Cs3EuF7 [Cm]
functional: r²SCAN
other spins edge below the valence band top: 0.13 eV
other spins edge above the conduction band bottom: 3.82 eV

VO(SO4)·3H2O [P21/c]
functional: r2SCAN+U+rVV10
other spins edge below the valence band top: 1.59 eV
other spins edge above the conduction band bottom: 0.73 eV